{"formula": "BaScSb", "sg": "I4/mmm, no. 139", "xc": "r²SCAN+rVV10", "(ρλ)_max (worst transport axis) [×10⁻¹⁶ Ω m²]": 177, "degree of transport spin polarisation [%]": 54}
{"formula": "La3SbI3", "sg": "I4132, no. 214", "xc": "r²SCAN+rVV10", "DOS(EF) (with SOC) [per eV per atom]": 0.58}
{"formula": "SrCaMo2O8", "sg": "I-4m2", "case": "electrons", "xc": "HSE06+SOC", "600 K Seebeck coefficient when doped to 1e+18 carriers per cubic centimeter [μV/K]": -607, "600 K Seebeck coefficient when doped to 1e+19 carriers per cubic centimeter [μV/K]": -409, "600 K Seebeck coefficient when doped to 1e+20 carriers per cubic centimeter [μV/K]": -218, "600 K Seebeck coefficient when doped to 1e+21 carriers per cubic centimeter [μV/K]": -71}
{"formula": "RbMgScSe3", "sg": "P21/m, no. 11", "xc": "r²SCAN+rVV10", "formation energy relative to the convex hull [meV atom⁻¹]": 47, "atomization energy per atom [eV per atom]": 4.18, "density [g cm⁻³]": 3.82}